DFT results

| compound | space group | system | functional | computed band gap [eV] |
|---|---|---|---|---|
| NaAlAsH | P6_3mc | under uniaxial strain of -2% in the [11-20] direction | DD-PBE0 | 2.8 |